Simulation summary

Compound  Symmetry  Method  Convex hull distance ΔE_hull [meV per atom]  Cohesive energy E_c [eV/atom]  DOS(E_F) [per eV per atom]  Bare Sommerfeld coefficient [mJ/(mol K²)]  ρ_calc [g cm⁻³]  Formation energy with SOC [eV/atom]
Zr4CuSb7  P4bm  r²SCAN  0.0  4.33  0.42  12.0  7.70  -0.619